Computed values

A Sr_Hf-Ca_Hf pair in monoclinic HfO2 [P2_1/c, No. 14] was studied in PBE0 (remark: the host may rearrange around Ca_Hf–Sr_Hf(-2)), where its transition level ε(4−/2−) measured from the VBM equals 2.58 eV.